DFT results

Hg3ZnSe2Te2 [Amm2] by HSE → unit cell volume (16 atoms) 489.5 Å³
InGaAl2Sb4 [Cm] by r²SCAN → volume of the unit cell 490.4 Å³, number of formula units Z 2
Zn₂Co₄HfGe [No. 123] by GGA-PBEsol → unit cell volume (Z = 1) 97.12 Å³
ZrLa₂N₂Se₂ [No. 139] by HSE → unit cell volume 281.4 Å³, number of formula units Z 2
Au₃RbK₂Sb₂ [No. 160] by PET-MAD-S 1.6 (machine-learned potential) → unit cell volume (hexagonal axes) 760.3 Å³, number of atoms in the cell 24
Heusler Ru₂TiSi by GGA-PBEsol → unit cell volume 209.3 Å³, number of atoms in the cell 16, volume per atom 13.08 Å³
GaInAs₂ [No. 39] by r²SCAN → volume of the conventional unit cell (32 atoms) 815.1 Å³, volume per atom 25.47 Å³
Ga₂B₂AsBi₃ [No. 5] by vdW-DF3-opt2 → volume of the conventional unit cell (Z = 2) 380.5 Å³, volume per atom 23.78 Å³
Au₂Zr [No. 139] by PET-MAD-S 1.6 (machine-learned potential) → conventional cell volume (Z = 2) 113.5 Å³
AlZn₃Y₂ [No. 8] by GGA-PBEsol → conventional cell volume (Z = 2) 233.7 Å³
MoPb2 [P6222] by GGA-PBEsol → unit-cell volume (Z = 3) 193.8 Å³, volume per atom 21.53 Å³
Cd₃STe₂ [No. 139] by r²SCAN → conventional cell volume 312.0 Å³, number of formula units Z 2, volume per atom 26.00 Å³
La2GaAl2Ge [P-6m2] by GGA-PBEsol → volume of the conventional unit cell 139.6 Å³, number of formula units Z 1
PbFCl-type BiOBr by LDA → volume of the conventional unit cell (Z = 2) 118.8 Å³
Ge2InSbTe5 [Cm] by MACE-MPA-0 (machine-learned potential) → conventional cell volume 587.3 Å³, number of formula units Z 2
LiSb [No. 123] by PET-MAD-S 1.6 (machine-learned potential) → unit cell volume 43.23 Å³, number of atoms in the cell 2
Ge₂SeTe [No. 166] by MACE-MPA-0 (machine-learned potential) → cell volume V (hexagonal axes) 296.6 Å³, number of formula units Z 3, volume per atom 24.72 Å³
BiCsFr₂H₂F₄ [No. 139] by GGA-PBEsol → cell volume V 505.0 Å³, number of atoms in the cell 20, volume per atom 25.25 Å³
LaMg₈Sb₆ [No. 148] by GGA-PBEsol → cell volume (hexagonal axes, Z = 3) 1212 Å³, volume per atom 26.93 Å³
Ce₂O₂Te [No. 164] by HISS → unit cell volume (5 atoms) 108.7 Å³
MoTaCuO₆ [No. 146] by r²SCAN → unit cell volume (hexagonal axes, Z = 3) 320.5 Å³, volume per atom 11.87 Å³
h-BN by rev-vdW-DF2 → conventional cell volume (Z = 2) 35.95 Å³, volume per atom 8.989 Å³
Na₃Sr₃Sb₂Bi [No. 189] by SCAN+rVV10 → unit cell volume 287.0 Å³, number of atoms in the cell 9
CaBaTe₂ [No. 123] by GGA-PBEsol → volume of the conventional unit cell 148.7 Å³, number of formula units Z 1
Hf3C2N [P-3m1] by r²SCAN → conventional cell volume 73.32 Å³, number of formula units Z 1, volume per atom 12.22 Å³
TiAg₄Te₃S [No. 8] by HSE → unit cell volume (18 atoms) 504.3 Å³
ScSi₂TaO₈ [No. 82] by GGA-PBEsol → volume of the conventional unit cell (Z = 2) 223.9 Å³
SnI2F2 [P2/c] by r2SCAN+rVV10 → conventional cell volume 317.2 Å³, number of atoms in the cell 10
Mn₃ZnO₇ [No. 148] by r2SCAN+U+rVV10 → unit-cell volume (hexagonal axes) 693.7 Å³, number of formula units Z 6, volume per atom 10.51 Å³
Ag₅LaBa₂Te₆ [No. 12] by GGA-PBEsol → volume of the conventional unit cell (28 atoms) 827.9 Å³, volume per atom 29.57 Å³
Rh₄Mn₄C [No. 139] by r²SCAN → volume of the unit cell (Z = 2) 237.1 Å³
NbBaO₂N [No. 26] by r2SCANh → volume of the conventional unit cell 143.7 Å³, number of formula units Z 2